Calculated properties

Compound  Symmetry  Functional  Unit cell volume (4 atoms) [Å³]
YPd2Au  No. 123  r²SCAN  71.24